First-principles data

r2SCAN meta-GGA predicts that hexagonal Nb4B7C [P-6m2] has a volume of the conventional unit cell (Z = 1) of 116.3 Å³.

r2SCAN meta-GGA predicts that orthorhombic Ru2O5 [Pbam] has a unit cell volume of 160.4 Å³ and a number of atoms in the cell of 14.

r2SCAN meta-GGA predicts that TiPd2Au4 [C2/m] has a cell volume V of 229.5 Å³ and a number of formula units Z of 2.

PET-OMAD-S (machine-learned potential) gives chalcopyrite AgInS2 [I-42d] a unit cell volume of 382.3 Å³, a number of atoms in the cell of 16 and a volume per atom of 23.89 Å³.

rVV10 gives tetragonal SnSiTe [P4/nmm] a cell volume (Z = 2) of 159.5 Å³.

rVV10 predicts that trigonal TiSn3S5Se3 [P3m1] has a unit-cell volume (Z = 1) of 288.3 Å³.

GGA-PBE predicts that zinc-blende GaP [F-43m] has a cell volume (Z = 4) of 170.4 Å³.

GGA-PBE gives rock-salt BaSe [Fm-3m] a unit-cell volume (Z = 4) of 296.9 Å³.

PET-OMat-S (machine-learned potential) gives ZnSiO3 [Ibam] a conventional cell volume (40 atoms) of 576.6 Å³ and a volume per atom of 14.42 Å³.

r2SCANh predicts that Au has a volume of the unit cell (4 atoms) of 69.88 Å³ and a volume per atom of 17.47 Å³.

r2SCAN meta-GGA gives PdSe [P63mc] a unit cell volume of 87.88 Å³, a number of atoms in the cell of 4 and a volume per atom of 21.97 Å³.

r2SCAN meta-GGA gives orthorhombic NbPd2 [Immm] a volume of the unit cell (Z = 2) of 93.45 Å³.

GGA-PBEsol gives orthorhombic Mg4NiRhCo2Sb4 [I222] a unit cell volume (24 atoms) of 437.5 Å³.

LAK gives AuMnSb [I-4m2] a cell volume V (Z = 2) of 139.0 Å³.

MACE-MPA-0 (machine-learned potential) gives monoclinic Hf3Pt2 [C2/m] a volume of the unit cell (10 atoms) of 209.6 Å³ and a volume per atom of 20.96 Å³.

DFT-LDA predicts that rhombohedral RbK2Ag3Sb2 [R-3m] has a volume of the unit cell (hexagonal axes) of 685.4 Å³ and a number of formula units Z of 3.